DFT results

Zn3CdBi2P2N8 in No. 1 | PBEsol | lowest ω_opt(Γ) (< 0 if imaginary): 73.03 cm^-1 | average ε∞: 8.253 | static refractive index n(0) averaged over directions: 2.873